DFT results

HSE06 + SOC gives Ag$_2$ZnGeTe$_4$ in I-4 a undoped Seebeck coefficient (a, 600 K) of -197 μV/K, a undoped Seebeck coefficient (a, 900 K) of -94 μV/K, a undoped Seebeck coefficient (c, 600 K) of -42 μV/K and a undoped Seebeck coefficient (c, 900 K) of 42 μV/K.

DFT-r2SCAN gives Zr$_{12}$AgZn$_3$ in P4/mmm an interband ε2 (0.5 eV) of 77, an interband ε2 (0.75 eV) of 59, an interband ε2 (1 eV) of 50, an interband ε2 (1.25 eV) of 44, an interband ε2 (1.5 eV) of 35 and an interband ε2 (2 eV) of 25.

r2SCAN+U predicts that U$_2$O$_5$ (uranium(V) oxide) in C2/c has a distance to the next valence band of its spin of 0.00 eV and a distance to the valence top of the other spin of 0.15 eV.

r2SCAN+rVV10 predicts that CdTh$_3$Pa$_2$Te$_4$ in P4/mmm has a largest atomic moment of 1.53 μB, a magnetisation of 0.00 T, a size of the spin polarisation at Fermi level of 0.00 % and a lead of parallel spins over the best other order of -25 meV per magnetic atom.

DFT-r2SCAN predicts that Na$_3$P$_3$O$_6$N$_3$H$_3$·H$_2$O in C2 has an elastic constant (C44) of 22.2 GPa, an elastic constant (C55) of 18.9 GPa, an elastic constant (C66) of 18.8 GPa, an elastic constant (C15) of -3.1 GPa, an elastic constant (C25) of 3.6 GPa and an elastic constant (C35) of 4.7 GPa.

DFT-r2SCAN predicts that CaSc in P4/nmm has a magnetic moment of 0.23 μB per atom.

r2SCAN+rVV10 gives NaLiCaCl$_4$ in Imma a mean Bader basin volume (Na) of 8.8 Å³, a mean Bader basin volume (Li) of 3.9 Å³, a mean Bader basin volume (Ca) of 12.9 Å³ and a mean Bader basin volume (Cl) of 35.2 Å³.

r2SCAN shifted to the HSE06 gap predicts that La$_4$Cu$_6$MnS$_{10}$ in P-1 has a theoretical onset above band gap of 0.22 eV, an onset of direct absorption at 10 per μm of 2.97 eV, a direct absorption at 589 nm of 0.00 per μm and an efficiency of an ideal solar cell 0.5 μm thick by direct absorption of 7.7 %.

LAK predicts that Be$_3$Al$_2$Si$_6$O$_{18}$ beryl has a bulk modulus of 189 GPa. In the lab, it shows a bulk modulus of 176.57 GPa (beryl, single crystal, 298 K, adiabatic, sample of density 2.724 g/cm3, Hill average from single-crystal elastic constants, ultrasonic pulse).

r2SCAN+rVV10 predicts that the (0 1 0) surface of Cu$_2$HgIn$_2$S$_5$ in Cm (film thickness 7.9 Å) has a surface energy of 0.60 J/m².

r2SCAN+rVV10 gives C$_{32}$H$_{22}$Cd$_2$N$_6$O$_{14}$ in P-1 an elastic constant (C44) of 7.1 GPa, an elastic constant (C55) of 6.6 GPa, an elastic constant (C66) of 9.4 GPa, an elastic constant (C14) of 1.9 GPa, an elastic constant (C15) of -3.3 GPa and an elastic constant (C16) of -3.0 GPa.

derived from HSE06, and from the study of a defect (r2SCAN, against HSE06's band edges) gives Zr on Ta's site in Ta2O5 in I-4 a distance of the dopant's acceptor level from the nearer band edge of 1.02 eV.

DFT-r2SCAN predicts that YPd$_5$Ag$_4$ in Cmmm has a density of 10.43 g/cm³, an energy above competing phases of 14 meV/atom, a cohesive energy of 3.99 eV/atom and a states at Fermi level of 0.26 per eV per atom.

DFT-r2SCAN gives TbAsSe in Pnma a vibrational free energy (50 K) of 25 meV/atom, a vibrational free energy (100 K) of 20 meV/atom, a vibrational free energy (200 K) of -2 meV/atom, a vibrational free energy (298 K) of -35 meV/atom, a vibrational free energy (600 K) of -182 meV/atom and a vibrational free energy (1000 K) of -436 meV/atom.

r2SCAN+rVV10 gives Li$_4$Sc$_3$NpTe$_8$ in R-3m a formation energy of -1.34 eV per atom.

DFT-HSE06 gives TlCuHfS$_3$ in Cmcm a theoretical band gap of 1.75 eV.